First-principles data

When cubic Li3N (Pm-3m, no. 221) is calculated with DFT-LDA, the cell volume V is 56.18 Å³ and the number of formula units Z is 1. We ran MACE-MPA-0 (machine-learned potential) on monoclinic La4Ni3PtSn2 (Cm, no. 8) and found that its cell volume V is 473.5 Å³, its number of formula units Z is 2 and its volume per atom is 23.67 Å³. When monoclinic C2Sc2Ta (C2/c, no. 15) is calculated with HISS+SOC, the volume of the conventional unit cell is 287.5 Å³ and the number of atoms in the cell is 20. We ran HSE06 hybrid DFT on tetragonal Cu2S4TiZn (I-42m, no. 121) and found that its unit cell volume is 307.4 Å³, its number of formula units Z is 2 and its volume per atom is 19.21 Å³. When WMoSb2 (P-6m2) is calculated with PET-OMat-S (machine-learned potential), the cell volume is 80.44 Å³, the number of atoms in the cell is 4 and the volume per atom is 20.11 Å³. We ran PET-OMat-S (machine-learned potential) on monoclinic N8Si3Ti3 (Pm, no. 6) and found that its unit cell volume (Z = 1) is 172.0 Å³. When hexagonal C2LiMgN (P6_3mc, no. 186) is calculated with r2SCAN+rVV10, the volume of the conventional unit cell (10 atoms) is 103.3 Å³. When tetragonal Ni8W (I4/mmm, no. 139) is calculated with MACE-MPA-0 (machine-learned potential), the unit cell volume (18 atoms) is 204.8 Å³ and the volume per atom is 11.38 Å³. When trigonal AlAsBSb (P3m1, no. 156) is calculated with DFT-LDA, the volume of the unit cell (4 atoms) is 79.65 Å³. When tetragonal perovskite O3SrZr is calculated with PET-MAD-S 1.6 (machine-learned potential), the unit cell volume (20 atoms) is 277.6 Å³. When monoclinic HfO5W (Pm, no. 6) is calculated with SevenNet-l3i5 (machine-learned potential), the conventional cell volume (7 atoms) is 100.2 Å³. We ran DFT (PBEsol) on ZrPd2NiGe4 (Pm) and found that its unit cell volume (Z = 1) is 129.4 Å³ and its volume per atom is 16.18 Å³. We ran r2SCAN meta-GGA on orthorhombic Ba2Mn3P4Zn (C222, no. 21) and found that its volume of the conventional unit cell (20 atoms) is 427.2 Å³. We ran HSE06 hybrid DFT on K2SrMgBi2 (P-4m2) and found that its cell volume V (Z = 1) is 237.2 Å³. When rhombohedral AsInTeZn (R3m, no. 160) is calculated with r2SCAN+rVV10, the cell volume (hexagonal axes, 12 atoms) is 338.2 Å³. We ran r2SCAN+rVV10 on NaTlSe (F-43m) and found that its unit-cell volume (Z = 4) is 376.1 Å³ and its volume per atom is 31.34 Å³. We ran HISS+SOC on orthorhombic Ca2Cd2GeSi (Imma, no. 74) and found that its cell volume V (24 atoms) is 566.3 Å³. We ran DFT (PBEsol) on tetragonal CN2Nb2W (I4mm, no. 107) and found that its unit cell volume (12 atoms) is 126.1 Å³ and its volume per atom is 10.51 Å³. When tetragonal AlBi2Sr (P4/mmm, no. 123) is calculated with PET-MAD-S 1.6 (machine-learned potential), the cell volume (Z = 1) is 117.6 Å³. We ran r2SCAN meta-GGA on RbK4Ba3Bi4Hf4O24 (P-43m) and found that its unit cell volume is 580.0 Å³, its number of atoms in the cell is 40 and its volume per atom is 14.50 Å³. When gamma-CuTi is calculated with DFT (PBEsol), the cell volume V (4 atoms) is 55.30 Å³. When monoclinic As2BiP3Y6 (C2/m, no. 12) is calculated with r2SCAN meta-GGA, the volume of the unit cell (24 atoms) is 596.0 Å³. We ran r2SCAN+U on Na6PuO6 (R-3) and found that its volume of the conventional unit cell (hexagonal axes, Z = 3) is 538.2 Å³ and its volume per atom is 13.80 Å³. When orthorhombic Hf2InLiO6 (Pmm2, no. 25) is calculated with PW91, the unit cell volume is 146.2 Å³ and the number of formula units Z is 1. We ran MACE-MPA-0+D3(BJ) (machine-learned potential) on La2SO6 (C2/c) and found that its cell volume V is 490.7 Å³ and its number of formula units Z is 4. We ran r2SCAN meta-GGA on tetragonal K6S2Se (I4/mmm, no. 139) and found that its volume of the conventional unit cell is 632.7 Å³, its number of formula units Z is 2 and its volume per atom is 35.15 Å³. We ran r2SCAN meta-GGA on cubic Al16Pd7Zr6 (Fm-3m, no. 225) and found that its cell volume V is 1892 Å³, its number of atoms in the cell is 116 and its volume per atom is 16.31 Å³. When monoclinic AsSb2Se2 (C2/m, no. 12) is calculated with r2SCAN meta-GGA, the unit cell volume (20 atoms) is 553.8 Å³. When tetragonal Al8Cu (I4/mmm, no. 139) is calculated with PET-OMat-S (machine-learned potential), the volume of the unit cell (18 atoms) is 284.3 Å³ and the volume per atom is 15.79 Å³. When monoclinic Ge4O2SeTe (Pm, no. 6) is calculated with rVV10, the unit cell volume (8 atoms) is 178.2 Å³. We ran EAM (force field) on monoclinic Mo2TaW (C2/m, no. 12) and found that its cell volume is 129.6 Å³, its number of formula units Z is 2 and its volume per atom is 16.20 Å³. When hexagonal CeInPt (P-62m, no. 189) is calculated with DFT (PBE), the volume of the conventional unit cell (Z = 3) is 206.9 Å³ and the volume per atom is 22.99 Å³.